Simulation summary

intermetallic Ru9Ir (No. 187) by PET-OMat-S (machine-learned potential) (remark: without LO-TO splitting) => maximum zone-center phonon frequency (no LO-TO splitting) 250 cm⁻¹
V8AlGe2 (C2/m) by DFT-r2SCAN => 4p orbital population per Ge atom (occupied states) 3.2, mean energy of the filled germanium 4p states measured from the Fermi level -3.76 eV
Li3TaO4 (P2/c) by DFT-r2SCAN => mean CLTE (100 K) 7.8 10⁻⁶/K, mean CLTE (200 K) 16.2 10⁻⁶/K, mean CLTE (300 K) 19.6 10⁻⁶/K, mean CLTE (400 K) 21.0 10⁻⁶/K, mean CLTE (500 K) 22.0 10⁻⁶/K
Ta4VSi3 (I4/mcm) by DFT-r2SCAN => formation energy from the elements -0.65 eV atom⁻¹
barium acetylide (No. 15) by DFT-HSE06 => theoretical smallest valence-to-conduction band gap at the same k-point 3.384 eV
C9H13N3O (P-1) by r2SCAN+rVV10 shifted to the HSE06 gap => long-wavelength refractive index 1.73, high-frequency dielectric constant 2.99, 589 nm refractive index 1.77, optical anisotropy Δn in the long-wavelength limit 0.261, optical anisotropy Δn (589 nm) 0.298, Abbe number 24
Fm-3m Pt(111) on P-3m1 Ni2In3(0001), fit 2 by r2SCAN+rVV10 => work per unit area to separate the interface into two free surfaces 3.32 J/m^2, d_min (film–substrate) 2.55 Å, work function difference (Pt minus Ni2In3) 1.33 eV
intermetallic SrMg3In4 (No. 123) by DFT-r2SCAN => N(EF) 0.33 per eV per atom
BaSn(IO3)6 (R3) by DFT-r2SCAN => formation energy from the elements -0.74 eV atom⁻¹
samarium chromite (No. 62) by vdW-DF3-opt2 => lattice parameter a 5.528 Å, length of lattice vector b 7.617 Å, lattice parameter c 5.322 Å [experiment: a = 3.86 Å (perovskite, pseudocubic cell, on the paper's own axes)]
MgRuIrSn (F-43m) by DFT (LDA) => average DOS within approximately ±0.2 eV of the Fermi level 0.370 states/eV per atom, average vF 6.893 10⁵ m/s
germanium-tellurium-selenium glass (22 at.% Ge, 46 at.% Te and 32 at.% Se) by r2SCAN with HSE06's shift (remark: a learned potential made the glass) => n (λ = 1550 nm) 3.573
lithium iron arsenide (No. 129) by DFT-r2SCAN => net magnetization 0.00 μB/atom
layered perovskite potassium tetrafluorozincate by r2SCAN shifted to the HSE06 gap => direct-transition absorption onset at α = 1 × 10⁴ cm⁻¹ 8.16 eV, theoretical absorption onset energy minus bandgap 1.36 eV, direct-transition absorption onset at α = 10 × 10⁴ cm⁻¹ 8.67 eV, direct-transition absorption coefficient α(589 nm) 0.00 per μm, limiting efficiency of a 0.5-micrometre-thick solar cell based on the direct absorption spectrum 0.0 %
Pd14GaGe (palladium gallium germanide) (No. 38) by DFT-r2SCAN => average partial charge on palladium by Bader partitioning -0.09 e, average partial charge on gallium by Bader partitioning 0.73 e, average partial charge on germanium by Bader partitioning 0.54 e
Ca3InP3 (calcium indium phosphide) (No. 62), indium-on-phosphorus antisite defect, Wyckoff position 4c at (0.05, 0.25, 0.37) by r2SCAN with HSE06 band edges => number of singly occupied orbitals in the -1 charge state 1, number of singly occupied orbitals in the -2 charge state 0.00
CsGd2CuS4 (Cmcm) by r2SCAN+rVV10 => κ-weighted median phonon MFP (r2SCAN, BTE, 300 K) 45.0 nm, τ_4ph⁻¹/τ_tot⁻¹ for heat-carrying modes (r2SCAN-BTE, T = 300 K) 8.8 %
Ge1 Hf2 N4 (No. 122), under uniaxial strain of +2.4% in the [001] direction, other dimensions fixed by DFT-PBEsol => theoretical smallest valence-to-conduction band gap at the same k-point 1.641 eV
Cr5Ge3 (chromium germanide) (No. 140) by DFT-PBE => formation energy from the elements 0.02 eV atom⁻¹
intermetallic LaZnIn3 (No. 107) by DFT-r2SCAN => zz component of the La electric-field-gradient tensor in its principal axis system 4.35 ×10²¹ V/m², La quadrupolar asymmetry parameter ηQ 0.00, La quadrupolar coupling magnitude 21.7 MHz, frequency of the uppermost La NQR line 4.64 MHz, zz component of the Zn electric-field-gradient tensor in its principal axis system -0.32 ×10²¹ V/m², Zn quadrupolar asymmetry parameter ηQ 0.00
CrSn2F6 (chromium tin fluoride) (No. 2) by r2SCAN+U+rVV10 => formation energy from the elements -2.46 eV atom⁻¹
ordered GaSb0.75As0.25 (No. 121), antimony-on-arsenic antisite defect, under the most favorable growth conditions for the defect by r2SCAN+rVV10 with HSE06 band edges => E_f(q = 0, EF = E_VBM) -0.03 eV
RbKCu4P2 (rubidium potassium copper phosphide) (No. 119) by r2SCAN+rVV10 shifted to the HSE06 gap => ordinary-ray index of refraction at a wavelength of 589 nm 3.76, refractive index at 589 nm for light polarized along c 4.02
intermetallic Sc3RuIr2In3 (No. 189) by DFT-r2SCAN (remark: doubtful) => average DOS within approximately ±0.2 eV of the Fermi level 0.795 states/eV per atom
intermetallic Fe2IrPt (No. 139) by r2SCAN + spin-orbit coupling => local orbital moment on Fe for spin quantisation along the c axis 0.073 μ_B
beta-SrCN2 (R-3m) by DFT-r2SCAN => band gap pressure coefficient 45.4 meV/GPa, theoretical derivative of the band gap with respect to ln V -2.70 eV, theoretical rate of change of the minimum vertical gap with the natural logarithm of volume -3.50 eV, bulk modulus B 59.5 GPa
HgIn2Te2 (mercury indium telluride) (No. 11) by r2SCAN+rVV10 => absorption cross section per unit volume of a small sphere in water from 400 to 700 nm 14 μm²/μm³, absorption cross section per unit volume of a small sphere in water from 700 to 1350 nm 8.8 μm²/μm³
C16H39NaO6Si3 (No. 146) by r2SCAN+rVV10 => average partial charge on sodium by Bader partitioning 0.89 e, average partial charge on hydrogen by Bader partitioning 0.02 e, average partial charge on silicon by Bader partitioning 3.02 e, average partial charge on carbon by Bader partitioning -0.18 e, average partial charge on oxygen by Bader partitioning -1.28 e
zinc azide (No. 14), phosphorus dopant on a nitrogen site, 4e (0.41, 0.57, 0.82), μi from equilibrium with the host's decomposition phases by r2SCAN+rVV10 with HSE06 band edges => E_f(q = +1, EF = E_VBM) 2.52 eV, E_f(q = 0, EF = E_VBM) 3.86 eV, E_f(q = -1, EF = E_VBM) 6.54 eV, E_f(q = -2, EF = E_VBM) 10.20 eV
Zn3BeTe4 (zinc beryllium telluride) (No. 121) by r2SCAN shifted to the HSE06 gap + spin-orbit coupling => theoretical absorption onset energy minus bandgap 0.11 eV, direct-transition absorption onset at α = 10 × 10⁴ cm⁻¹ 3.38 eV, direct-transition absorption coefficient α(589 nm) 0.00 per μm, limiting efficiency of a 0.5-micrometre-thick solar cell based on the direct absorption spectrum 9.6 %
Ta4ZnC3 (tantalum zinc carbide) (No. 194) by DFT-r2SCAN => modulus of rigidity 168 GPa, modulus of elasticity 410 GPa, Poisson ratio (ν) 0.22, ρ_calc 13.5 g/cm^3, bulk modulus B 242 GPa, AU 0.08
C30H36S4 (No. 2) by r2SCAN+rVV10 shifted to the HSE06 gap => theoretical absorption onset energy minus bandgap 0.03 eV, direct-transition absorption onset at α = 10 × 10⁴ cm⁻¹ 2.23 eV, direct-transition absorption coefficient α(589 nm) 0.00 per μm, limiting efficiency of a 0.5-micrometre-thick solar cell based on the direct absorption spectrum 13.7 %